| crystal | space group | method | remark | total spin moment [μB/formula unit] |
|---|---|---|---|---|
| Cl6In2NaNp | C2/m, monoclinic | r2SCAN+rVV10 | - | 4.0 |
| HfNb2Ti | Fm-3m, cubic | DFT-r2SCAN | - | 1.2 |
| LaLu3S6 | P21/m, monoclinic | DFT-r2SCAN | - | 0.00 |
| CuPt-ordered As2GaIn | R3m, rhombohedral | DFT-r2SCAN | - | 0.00 |
| KCdAu3(CN)6 | P312 | DFT-r2SCAN | - | 0.00 |
| BaLa7O48Y24 | P-1, triclinic | DFT-HSE06 | the magnetic order is undecided | 1.00 |
| As2MnO4 | P21/c, monoclinic | r2SCAN+U | - | 0.00 |
| Mg2MoPt9 | P4/mmm | DFT-r2SCAN | - | 0.32 |
| (H3O)K3(HSO4)4 | P1 | r2SCAN+rVV10 | - | 0.00 |
| HgAsP | R3m | r2SCAN+rVV10 | - | 0.00 |
| Li4NiO6Sb | C2, monoclinic | r2SCAN+U | - | 0.00 |
| MoN4Zn3 | I-42m, tetragonal | r2SCANh | - | 0.00 |
| Fe3CoPt8 | P2/m | DFT-r2SCAN | not the ground state | 15.41 |
| HgTe2Zn | I-42d, tetragonal | r2SCAN+rVV10 | - | 0.00 |
| AlCr2Fe | Pmmm, orthorhombic | optB88-vdW | doubtful; another spin order may be lower | 0.88 |
| Co4NiS8V | R3m, rhombohedral | DFT-PBEsol | other calculations of this phase find no net moment | 0.91 |
| AlRh2Zn | Fm-3m, cubic | DFT-r2SCAN | - | 0.00 |
| NiO (nickel oxide) | F-43m, cubic | DFT-r2SCAN | another spin order may be lower | 2.0 |
| Al8Fe9In4 | P1, triclinic | DFT-HSE06 | another spin order may be lower | 20.38 |
| KSr(CO3)F | P-6m2 | DFT-r2SCAN | - | 0.00 |
| CSiTa3 | Cmcm, orthorhombic | DFT-r2SCAN | - | 0.00 |
| Sc4Co3Ru | P4/mmm | DFT-r2SCAN | - | 0.00 |
| AgCuGeSe3 | Cc, monoclinic | DFT-r2SCAN | - | 0.00 |
| Al2Ir3Mn | P-3m1, trigonal | DFT (LDA) | other calculations of this phase find no net moment | 4.01 |
| CoNiRh4Zn6 | I4/mmm, tetragonal | DFT-PBEsol | another spin order may be lower | 0.69 |
| YNi2Ga | P63/mmc | DFT-r2SCAN | - | 0.00 |
| Br10PdY6 | P-1, triclinic | r2SCAN+rVV10 | - | 0.00 |
| F5GaNi | Cmcm, orthorhombic | DFT-r2SCAN | - | 0.00 |
| BiNiPd6 | P4/mmm, tetragonal | PBEsol+SOC | another spin order may be lower | 1.19 |
| Co3Ni | Pmmn, orthorhombic | DFT (LDA) | - | 5.37 |
| Co2RhSn | P4/mmm, tetragonal | DFT-r2SCAN | another spin order may be lower | 3.56 |
| H3KO4Ti | R-3c, rhombohedral | DFT-HSE06 | - | 0.00 |